DFT results

At the r2SCAN level, LaPtAlGe2 (I4mm) shows an average volume of lanthanum atoms by Bader partitioning of 22.0 Å^3, an average volume of platinum atoms by Bader partitioning of 26.5 Å^3, an average volume of aluminum atoms by Bader partitioning of 9.7 Å^3 and an average volume of germanium atoms by Bader partitioning of 21.3 Å^3.

According to r2SCAN, Ag2CaGeF8 (P2/m) has an electron effective mass m_e* at 11° from the (001) normal of 0.54 m0, an effective electron mass in the b direction of 0.59 m0 and a m_e* at 11° from a of 0.64 m0.

At the r2SCAN level, ScPdPtCu (F-43m) shows an absorption cross section per unit volume of a small sphere in water from 400 to 700 nm of 19 μm²/μm³ and an absorption cross section per unit volume of a small sphere in water from 700 to 1350 nm of 6.4 μm²/μm³.

At the r2SCAN+rVV10 and r2SCAN level, the barium phosphide Ba5P4 (Cmce) shows a main Raman peak position of 70 cm⁻¹, an area % of the strongest Raman peak of 44, a Raman efficiency of the strongest peak of 3400 ×10⁻⁹ per cm per sr, a total Raman scattering efficiency S of 7700 ×10⁻⁹ per cm per sr and a Tr(ε_∞)/3 of 8.30.

At the r2SCAN level, the yttrium nickel iridium germanide YNiIrGe2 (I-4m2) shows a net magnetic moment μ of 0.0 μB/atom.

At the r2SCAN+rVV10 level, BiLa6Sb3Te2 (C2/m) shows an intraband plasma frequency of 3.31 eV, a r.m.s. Fermi speed of 6.43 ×10⁵ m/s, a ρ_0λ product of 29.5 ×10⁻¹⁶ Ω m², a minimum unscreened plasma frequency of 3.23 eV, a largest principal plasma frequency of 3.35 eV and a ρ × λ (best axis) of 28.5 ×10⁻¹⁶ Ω m².

According to r2SCAN, Sc5In2Bi intermetallic (I4/mcm) has an unscreened free-electron (Drude) plasma energy of 2.06 eV, a position of the lowest plasmon resonance of 13.35 eV, a −ε_1/ε_2 at 633 nm of 0.05, a solar absorptance α_s (opaque) of 48 %, a T_vis of a 10 nm film of 33 % and a width of the photon-energy range with hyperbolic dispersion of 0.00 eV.

According to r2SCAN+U, the strontium chromium oxide SrCr2O4 (P21/m) has a ΔE_hull of 12 meV per atom and a mass per unit volume of 5.03 g/cc.

According to r2SCAN, YAuAl (P-6m2) has a resistivity × MFP, worst axis of 24.5 ×10⁻¹⁶ Ω m².

According to r2SCAN+rVV10, C11H9ClO4 (P21) has a theoretical smallest valence-to-conduction band separation at the same k-point of 2.24 eV.

At the r2SCAN level, CrIrAl5 (P4/mmm) shows an Ir–Al nearest-neighbor distance of 2.50 Å, a smallest aluminum–aluminum separation d_min of 2.73 Å and a Cr–Al nearest-neighbor distance of 2.77 Å.

According to HSE06, Ti2Tb2O5S2 (I4/mmm) (remark: 4f levels left out) has a theoretical band-gap energy of 1.9 eV.

At the r2SCAN+rVV10 level, ZnPd(NH3)4(C2O4)2·4H2O (I222) shows an enthalpy of formation of -0.9 eV/atom.

According to r2SCAN, the sodium manganese zirconium sulfide Na2MnZr2S6 (C2/m) has a Curie–Weiss θ of -16 K.

At the r2SCAN+rVV10 level, the tin arsenide Sn6As5 (C2/m) shows a width of the photon-energy range with hyperbolic dispersion of 0.00 eV and a mean imaginary part of the interband dielectric function from 800 to 2500 nm of 57.

At the r2SCAN level, MgPd6Zn intermetallic (P4/mmm) shows a reflectance dip wavelength of 610 nm and a reflectance R(λ_dip) of 56 %.